DFT results

Within r2SCAN, tetragonal NiRhPt2 (space group P4/mmm) is found to have an average imaginary part of the interband relative permittivity (800–2500 nm) of 53.
monoclinic Zr3Cu2Si4 (space group C2/m) was studied in r2SCAN, where its average imaginary part of the interband relative permittivity (800–2500 nm) equals 39.
Within r2SCAN, trigonal Hf10Ga6C (space group P-31m) is found to have an average imaginary part of the interband relative permittivity (800–2500 nm) of 33.
Within r2SCAN, Sc3Hf2Zr (space group P21/m) is found to have an average imaginary part of the interband relative permittivity (800–2500 nm) of 30.
Within r2SCAN, tetragonal LaNiP (space group I41md) is found to have an average imaginary part of the interband relative permittivity (800–2500 nm) of 21.
Within r2SCAN, YRh3Ge2 (space group P63/mmc) is found to have an average imaginary part of the interband relative permittivity (800–2500 nm) of 24.
tetragonal Zr2FeRh (space group P4/mmm) was studied in r2SCAN, where its average imaginary part of the interband relative permittivity (800–2500 nm) equals 39.
Ti4SnC2 (space group R-3m) was studied in r2SCAN, where its average imaginary part of the interband relative permittivity (800–2500 nm) equals 36.